{"formula": "InGaP2(100) [zincblende (110)]/InP(110)", "xc": "r²SCAN+rVV10 with dielectric-dependent hybrid r²SCAN band edges", "remark": "not checked against measurements", "band offset VBM(InGaP2) − VBM(InP) [eV]": 0.01, "band offset CBM(InGaP2) − CBM(InP) [eV]": 0.37}
{"formula": "SnIn2Rh3", "sg": "P-3m1", "xc": "r²SCAN", "Sn 5s orbital occupancy per atom": 1.2, "centroid of the occupied Sn 5s PDOS (EF = 0) [eV]": -8.88, "Sn 5p orbital occupancy per atom": 2.5, "centroid of the occupied Sn 5p PDOS (EF = 0) [eV]": -4.59}
{"formula": "AuCa4Ge3", "sg": "Pmm2", "xc": "r²SCAN", "plasma energy [eV]": 2.37, "r.m.s. Fermi speed [×10⁵ m/s]": 3.04, "electrical resistivity times electron MFP [×10⁻¹⁶ Ω m²]": 32.3, "smallest principal plasma frequency [eV]": 1.17, "largest principal plasma frequency [eV]": 3.26, "ρλ product along the best axis [×10⁻¹⁶ Ω m²]": 20.4}
{"formula": "Au8Nb", "sg": "I4/mmm", "xc": "PET-OMAD-S (machine-learned potential)", "GH [GPa]": 22.91, "E_VRH [GPa]": 65.70, "single-crystal elastic constant C11 [GPa]": 187.4, "single-crystal elastic constant C12 [GPa]": 148.6, "single-crystal elastic constant C13 [GPa]": 159.9, "single-crystal elastic constant C33 [GPa]": 180.7}
{"formula": "K2S", "sg": "Fm-3m", "case": "holes", "xc": "HSE06 with spin–orbit coupling", "remark": "The holes are so heavy that they may hop rather than move in bands, which the calculation assumes", "thermoelectric power at 300 K and a carrier density of 1e+18 cm⁻³ [μV/K]": 887, "thermoelectric power at 300 K and a carrier density of 1e+19 cm⁻³ [μV/K]": 688, "thermoelectric power at 300 K and a carrier density of 1e+20 cm⁻³ [μV/K]": 490, "thermoelectric power at 300 K and a carrier density of 1e+21 cm⁻³ [μV/K]": 295}
{"formula": "ZnRhNi2", "sg": "I4/mmm", "xc": "r²SCAN", "volume [Å³/atom]": 12}
{"formula": "SrIn2P2(0001)/SrF2(111)", "xc": "r²SCAN+rVV10 with HSE06 band edges", "band offset VBM(SrIn2P2) − VBM(SrF2) [eV]": 5.23, "band offset CBM(SrIn2P2) − CBM(SrF2) [eV]": -2.84}
{"formula": "(104)-oriented PtRhFe5Mn surface", "sg": "P4mm", "xc": "r²SCAN", "E_surf [J/m^2]": 2.2}